DFT results

| compound | symmetry | functional | remark | result |
|---|---|---|---|---|
| ordered Mg0.5Hg0.5S | P3m1 | DFT (r2SCAN) | signs depend on the cell's orientation | electrons' part of the Pockels coefficient (r22) 2.94 pm/V; electrons' part of the Pockels coefficient (r33) 2.38 pm/V; electrons' part of the Pockels coefficient (r13) 0.12 pm/V; electrons' part of the Pockels coefficient (r51) 0.13 pm/V |
| magnesium indate | P4122 | DFT (r2SCAN) | signs depend on the cell's orientation | electrons' part of the Pockels coefficient (r41) 0.00 pm/V |
| P2Te2O9 | Cc | DFT (r2SCAN) | signs depend on the cell's orientation | electrons' part of the Pockels coefficient (r33) 0.77 pm/V; electrons' part of the Pockels coefficient (r51) 0.02 pm/V; electrons' part of the Pockels coefficient (r62) -0.29 pm/V; electrons' part of the Pockels coefficient (r31) 0.02 pm/V; electrons' part of the Pockels coefficient (r21) -0.31 pm/V; electrons' part of the Pockels coefficient (r23) 0.23 pm/V |
| SrCaMgP2 | Cmc21 | r2SCAN and r2SCAN+rVV10 | signs depend on the cell's orientation | electrons' part of the Pockels coefficient (r23) -0.64 pm/V; electrons' part of the Pockels coefficient (r33) 0.91 pm/V; electrons' part of the Pockels coefficient (r42) -0.63 pm/V; electrons' part of the Pockels coefficient (r13) 0.42 pm/V; electrons' part of the Pockels coefficient (r51) 0.43 pm/V |
| silver metaborate | Cc | DFT (r2SCAN) | signs depend on the cell's orientation | electrons' part of the Pockels coefficient (r13) 0.08 pm/V; electrons' part of the Pockels coefficient (r33) 0.63 pm/V; electrons' part of the Pockels coefficient (r23) -0.77 pm/V; electrons' part of the Pockels coefficient (r42) -0.68 pm/V; electrons' part of the Pockels coefficient (r11) 0.58 pm/V; electrons' part of the Pockels coefficient (r53) 0.13 pm/V |
| Nd2AlO3N | I4mm | DFT (r2SCAN) | signs depend on the cell's orientation | electrons' part of the Pockels coefficient (r51) -1.23 pm/V; electrons' part of the Pockels coefficient (r33) 0.75 pm/V; electrons' part of the Pockels coefficient (r13) -1.20 pm/V |
| Ag2MgSnS4 | P-42m | DFT (r2SCAN) | signs depend on the cell's orientation | electrons' part of the Pockels coefficient (r41) -0.53 pm/V; electrons' part of the Pockels coefficient (r63) -0.59 pm/V |
| Pb2(BO3)Br | P321 | DFT (r2SCAN) | signs depend on the cell's orientation | electrons' part of the Pockels coefficient (r11) 1.16 pm/V; electrons' part of the Pockels coefficient (r41) 0.00 pm/V |
| Lu5Y3O12 | I212121 | DFT (r2SCAN) | signs depend on the cell's orientation | electrons' part of the Pockels coefficient (r41) -0.04 pm/V; electrons' part of the Pockels coefficient (r63) -0.04 pm/V; electrons' part of the Pockels coefficient (r52) -0.04 pm/V |
| HgGeS | P3m1 | r2SCAN and r2SCAN+rVV10 | signs depend on the cell's orientation | electrons' part of the Pockels coefficient (r22) 1.66 pm/V; electrons' part of the Pockels coefficient (r33) 0.22 pm/V; electrons' part of the Pockels coefficient (r51) -0.19 pm/V; electrons' part of the Pockels coefficient (r13) -0.14 pm/V |
| ScAl3N4 | Cm | DFT (r2SCAN) | signs depend on the cell's orientation | electrons' part of the Pockels coefficient (r23) -1.37 pm/V; electrons' part of the Pockels coefficient (r42) -1.35 pm/V; electrons' part of the Pockels coefficient (r53) -0.54 pm/V; electrons' part of the Pockels coefficient (r31) -0.55 pm/V; electrons' part of the Pockels coefficient (r11) -0.32 pm/V; electrons' part of the Pockels coefficient (r33) 0.00 pm/V |
| Al5P3Se3 | Pmm2 | DFT (r2SCAN) | signs depend on the cell's orientation | electrons' part of the Pockels coefficient (r51) 1.34 pm/V; electrons' part of the Pockels coefficient (r23) -1.55 pm/V; electrons' part of the Pockels coefficient (r42) -1.55 pm/V; electrons' part of the Pockels coefficient (r13) 1.34 pm/V; electrons' part of the Pockels coefficient (r33) 0.38 pm/V |
| NaNiIO6 | P312 | DFT (r2SCAN) | signs depend on the cell's orientation | electrons' part of the Pockels coefficient (r22) -1.68 pm/V; electrons' part of the Pockels coefficient (r41) 0.00 pm/V |
| stannite copper zinc silicon selenide | - | DFT (r2SCAN) | signs depend on the cell's orientation | electrons' part of the Pockels coefficient (r63) 1.82 pm/V; electrons' part of the Pockels coefficient (r41) 1.70 pm/V |
| calcium bismuth tantalate | Cmc21 | DFT (r2SCAN) | signs depend on the cell's orientation | electrons' part of the Pockels coefficient (r33) 0.80 pm/V; electrons' part of the Pockels coefficient (r23) 0.30 pm/V; electrons' part of the Pockels coefficient (r42) 0.30 pm/V; electrons' part of the Pockels coefficient (r51) 0.01 pm/V; electrons' part of the Pockels coefficient (r13) 0.01 pm/V |
| Li2O2 | P-6m2 | DFT (r2SCAN) | signs depend on the cell's orientation | electrons' part of the Pockels coefficient (r22) 0.92 pm/V |
| Sr5(BO3)3Cl | C2221 | DFT (r2SCAN) | signs depend on the cell's orientation | electrons' part of the Pockels coefficient (r41) 0.25 pm/V; electrons' part of the Pockels coefficient (r52) 0.25 pm/V; electrons' part of the Pockels coefficient (r63) 0.25 pm/V |
| CuCd2GaTe4 | I-42m | r2SCAN and r2SCAN+rVV10 | signs depend on the cell's orientation | electrons' part of the Pockels coefficient (r41) -5.36 pm/V; electrons' part of the Pockels coefficient (r63) -5.25 pm/V |
| Mg2HgS3 | Fdd2 | DFT (r2SCAN) | signs depend on the cell's orientation | electrons' part of the Pockels coefficient (r13) -2.06 pm/V; electrons' part of the Pockels coefficient (r23) 2.11 pm/V; electrons' part of the Pockels coefficient (r51) -2.07 pm/V; electrons' part of the Pockels coefficient (r42) 2.10 pm/V; electrons' part of the Pockels coefficient (r33) -0.15 pm/V |
| CuBeGaSe3 | Cm | DFT (r2SCAN) | signs depend on the cell's orientation | electrons' part of the Pockels coefficient (r33) -2.23 pm/V; electrons' part of the Pockels coefficient (r11) 1.66 pm/V; electrons' part of the Pockels coefficient (r31) -1.43 pm/V; electrons' part of the Pockels coefficient (r53) -1.46 pm/V; electrons' part of the Pockels coefficient (r21) -1.15 pm/V; electrons' part of the Pockels coefficient (r62) -1.09 pm/V |
| Cu2CdSiTe2S2 | C2 | DFT (r2SCAN) | signs depend on the cell's orientation | electrons' part of the Pockels coefficient (r32) 2.56 pm/V; electrons' part of the Pockels coefficient (r43) 2.65 pm/V; electrons' part of the Pockels coefficient (r63) 1.77 pm/V; electrons' part of the Pockels coefficient (r52) 1.80 pm/V; electrons' part of the Pockels coefficient (r22) 1.53 pm/V; electrons' part of the Pockels coefficient (r41) 1.89 pm/V |
| Mg2GaVO6 | R3 | DFT (r2SCAN) | signs depend on the cell's orientation | electrons' part of the Pockels coefficient (r33) 0.06 pm/V; electrons' part of the Pockels coefficient (r13) 1.46 pm/V; electrons' part of the Pockels coefficient (r51) 1.57 pm/V; electrons' part of the Pockels coefficient (r22) 0.67 pm/V; electrons' part of the Pockels coefficient (r41) 0.00 pm/V; electrons' part of the Pockels coefficient (r11) 0.05 pm/V |
| LaY3O6 | C2 | DFT (r2SCAN) | signs depend on the cell's orientation | electrons' part of the Pockels coefficient (r22) -0.04 pm/V; electrons' part of the Pockels coefficient (r61) 0.15 pm/V; electrons' part of the Pockels coefficient (r32) -0.04 pm/V; electrons' part of the Pockels coefficient (r43) -0.04 pm/V; electrons' part of the Pockels coefficient (r41) 0.00 pm/V; electrons' part of the Pockels coefficient (r52) 0.00 pm/V |
| Cd2ZnTe2Se | Cmc21 | r2SCAN and r2SCAN+rVV10 | signs depend on the cell's orientation | electrons' part of the Pockels coefficient (r33) 3.71 pm/V; electrons' part of the Pockels coefficient (r13) -1.58 pm/V; electrons' part of the Pockels coefficient (r23) -1.58 pm/V; electrons' part of the Pockels coefficient (r42) -1.57 pm/V; electrons' part of the Pockels coefficient (r51) -1.61 pm/V |